## CuTa₂Se₅ (Cmcm)
r2SCAN+rVV10 results
mean imaginary part of the interband dielectric function from 800 to 2500 nm: 5.7

## Hf₂ZnN (R3̄m), biaxially strained by +2.4% in the (0001) plane, cell otherwise fixed
r2SCAN meta-GGA results
remark: without LO-TO splitting
top zone-centre optical mode: 494 cm⁻¹

## monoclinic Ag₂CO₃, at 4 GPa
PET-OMAD-S (machine-learned potential) results
remark: without LO-TO splitting
top zone-centre optical mode: 1499 cm⁻¹

## MoS₂ (P6₃/mmc), Nb replacing Mo (NbMo), under the most favorable growth conditions for the defect
r2SCAN+rVV10 with HSE06 band edges results
remark: further charges may be stable; The perfect crystal gains by a distortion that a defect or a carrier set off in another calculation, so it is probably unstable at 0 K, and these numbers are for the undistorted form
ΔEf(q = +1) with the Fermi energy at the VBM: 0.78 eV
ΔEf(q = 0) with the Fermi energy at the VBM: 0.42 eV
ΔEf(q = -1) with the Fermi energy at the VBM: 0.86 eV